First-principles data

Sr2CaPbSe4 (P2/m) / MACE-MPA-0 (machine-learned potential) / unit cell volume (8 atoms): 239.1 Å³ / volume per atom: 29.88 Å³